Ni2VGe (P21/m, #11)
functional: DFT (r2SCAN)
volume dependence of the magnetic moment, ∂ln m/∂ln V: 3.88
K: 150 GPa